First-principles data

At the r2SCAN meta-GGA level, Nb7Mo (I4/mmm) shows a unit cell volume (16 atoms) of 282.7 Å³ and a volume per atom of 17.67 Å³. According to rMS-RPBEl, InGaNBi (P3m1) has a unit cell volume of 90.86 Å³ and a number of atoms in the cell of 4. According to HSE06 hybrid DFT, Li$_{2}$TeF$_{6}$ (P$\bar{3}$1m) has a unit cell volume (Z = 1) of 104.8 Å³. According to DFT (PBE), LaHSe (P$\bar{6}$2m) has a unit cell volume of 186.9 Å³ and a number of formula units Z of 3. According to r2SCAN meta-GGA, YCuAl (P$\bar{6}$2m) has a unit cell volume of 171.2 Å³, a number of atoms in the cell of 9 and a volume per atom of 19.02 Å³. According to MACE-MPA-0+D3(BJ) (machine-learned potential), BaPbZr$_{2}$O$_{6}$ (Cm) (remark: doubtful) has a unit cell volume (20 atoms) of 301.4 Å³. At the r2SCAN meta-GGA level, Y$_{4}$Se$_{3}$S (Cmmm) shows a unit cell volume (16 atoms) of 372.6 Å³ and a volume per atom of 23.29 Å³. According to r2SCAN meta-GGA, NaCl-type RbH has a unit cell volume of 216.5 Å³ and a number of atoms in the cell of 8. At the r2SCAN meta-GGA level, CsRbAu$_{2}$ (Amm2) shows a unit cell volume (8 atoms) of 305.6 Å³. According to r²SCAN+rVV10, LiBr (I4/mmm) has a unit cell volume (Z = 4) of 191.4 Å³. According to r²SCAN+rVV10, orthorhombic Li2RbI2Br (Pnma, orthorhombic) has a unit cell volume of 809.0 Å³ and a number of atoms in the cell of 24. At the DFT (PBEsol) level, K$_{3}$Au$_{2}$I (P4/mmm) shows a unit cell volume (Z = 1) of 193.2 Å³. According to r2SCAN meta-GGA, Be2SiO4 (I-42m) has a unit cell volume (Z = 2) of 119.6 Å³. At the r²SCAN+U level, Mn$_{4}$O$_{3}$F$_{5}$ (Imm2) shows a unit cell volume of 276.7 Å³ and a number of atoms in the cell of 24. At the DFT (PBEsol) level, RbTaF6 (Fm-3m) shows a unit cell volume of 827.3 Å³, a number of formula units Z of 4 and a volume per atom of 25.85 Å³. At the r²SCAN+rVV10 level, CsRb$_{4}$Cl$_{5}$ (Pmmn) shows a unit cell volume (20 atoms) of 744.8 Å³.